DFT results

- LiTlTiTe3 (P21/m): r2SCAN+rVV10 states at Fermi level with spin-orbit coupling 0.04 per eV per atom
- TiNiSn (Pnma): r²SCAN states at Fermi level with spin-orbit coupling 0.69 per eV per atom
- Ca3AuSn3 (C2/m, #12): r²SCAN states at Fermi level with spin-orbit coupling 0.24 per eV per atom
- Y3MgPt12 (P4/mmm, #123): r²SCAN states at Fermi level with spin-orbit coupling 0.76 per eV per atom, cohesive energy with spin-orbit coupling 5.63 eV/atom
- Nb2AuSn (I4/mmm, #139): r²SCAN states at Fermi level with spin-orbit coupling 0.30 per eV per atom
- Sr3Ir2Sn2 (Pbcm, #57): r²SCAN states at Fermi level with spin-orbit coupling 0.37 per eV per atom
- PdHf3S6 (R-3, #148): r²SCAN states at Fermi level with spin-orbit coupling 0.09 per eV per atom
- CoSn2 (Fm-3m, #225): r²SCAN states at Fermi level with spin-orbit coupling 0.56 per eV per atom
- Hf6CoRu5 (Immm, #71): r²SCAN states at Fermi level with spin-orbit coupling 0.35 per eV per atom, cohesive energy with spin-orbit coupling 6.72 eV/atom
- BaMg3Sn2 (C2/m, #12): r²SCAN states at Fermi level with spin-orbit coupling 0.24 per eV per atom
- YTaPd6 (P4/mmm, #123): r²SCAN states at Fermi level with spin-orbit coupling 0.35 per eV per atom
- NpIr2B2C (I4/mmm, #139): r²SCAN states at Fermi level with spin-orbit coupling 0.43 per eV per atom
- CaPd5Sb3 (Cmcm, #63): r²SCAN states at Fermi level with spin-orbit coupling 0.40 per eV per atom
- CoIr (P4/mmm, #123): r²SCAN states at Fermi level with spin-orbit coupling 1.01 per eV per atom, cohesive energy with spin-orbit coupling 5.45 eV/atom
- MnV2Te6 (C2/m, #12): r2SCAN+rVV10 states at Fermi level with spin-orbit coupling 0.46 per eV per atom
- Cs3KAu3 (C2/m): r²SCAN states at Fermi level with spin-orbit coupling 0.30 per eV per atom
- La2Ni3AuGe4 (P-4m2): r²SCAN states at Fermi level with spin-orbit coupling 0.51 per eV per atom